Formula & Space group & Method & Formation energy [eV per atom] \\
\hline
lanthanum oxytelluride & No. 139 & r²SCAN+rVV10, corrected for spin-orbit coupling & -3.34 \\
Ca₇Pd₈ScTe₈O₄₈ & No. 1 & r²SCANh & -1.51 \\